## CaHfO3 [Cmcm]
DFT-LDA results
unit cell volume (20 atoms): 237.5 Å³
volume per atom: 11.87 Å³

## RhCu [R-3m]
r²SCAN results
unit cell volume (hexagonal axes): 76.92 Å³
number of formula units Z: 3